First-principles data

Al2SnO4F2 in Pnma, at 300 K | r²SCAN | median heat-carrier MFP: 46 nm | median velocity of the phonons responsible for heat conduction: 3.3 km/s | median τ of heat-carrying phonons: 13 ps